DFT results

Q: What does r2SCAN+DMFT at 600 K with a fixed double counting, paramagnetic, with an assumed rate for phonons give for Mn5Ni (space group Amm2)?
A: The ρ(T = 600 K) calculated within DMFT is 130 μΩ-cm and the paramagnetic-state thermoelectric power at 600 K from dynamical mean-field theory is -1 μV K⁻¹.

Q: What does r2SCAN+DMFT at 600 K with a fixed double counting, paramagnetic, with an assumed rate for phonons give for Mg<sub>2</sub>MnPd<sub>3</sub>Te<sub>3</sub> (space group Imm2) (double counting: fixed, bands: r2scan, kelvin: 600) (remark: with mostly assumed scattering)?
A: The ρ(T = 600 K) calculated within DMFT is 4237 μΩ-cm and the S (DMFT, 600 K) is 34 μV K⁻¹.